{"compound": "BiLiMoO6Sr", "space_group": "#33", "method": "DFT (r2SCAN)", "self-trapping energy EST for electrons [eV]": 1.06, "electron polaron level depth (E_CBM − ε_pol) [eV]": 2.19, "self-trapping energy EST of an electron polaron on a metal or metalloid atom [eV]": 1.06}
{"compound": "geikielite (magnesium metatitanate)", "system": "titanium vacancy, in the growth limit that most favours this defect", "method": "r2SCAN with HSE06 band edges", "defect formation energy of the +4 charge state for EF at the valence band edge [eV]": 2.00, "defect formation energy of the +3 charge state for EF at the valence band edge [eV]": 2.71, "defect formation energy of the +1 charge state for EF at the valence band edge [eV]": 4.20, "defect formation energy of the 0 charge state for EF at the valence band edge [eV]": 6.03, "defect formation energy of the -1 charge state for EF at the valence band edge [eV]": 8.64}
{"compound": "Na2AgCeCl8", "space_group": "P-1", "method": "r2SCAN+rVV10", "electron effective mass at 11° from the normal to the ac plane [m_e]": 24}
{"compound": "film of Ag3Sn(001) on Sm2O2Se(01-11)", "method": "r2SCAN+rVV10", "shortest interfacial contact distance [Å]": 2.31, "interface dipole potential step ΔV [eV]": 0.52}